Simulation summary

With r2SCAN, we obtain for Cu(BF4)F [P21/c, no. 14] a lowest zone-centre optical mode frequency of 42 cm⁻¹. With r2SCAN+rVV10, we obtain for RbCu2TaSe4 [Ama2, no. 40] a lowest zone-centre optical mode frequency of 37 cm⁻¹, a highest zone-centre phonon wavenumber with the longitudinal-optical (LO) correction of 297 cm⁻¹ and a Pekar factor 1/ε_∞ − 1/ε_0 of 0.0549. Calculations on Li2Tl2GeTe4 [Fmm2, no. 42] with r2SCAN+rVV10 yield a lowest zone-centre optical mode frequency of 25 cm⁻¹ and a highest zone-centre phonon wavenumber with the longitudinal-optical (LO) correction of 388 cm⁻¹.